Simulation summary

Calculations on 3R-NbS2 (+2% uniaxial strain parallel to [11-20]) with LDA yield a cell volume per atom of 18.2 Å³/atom.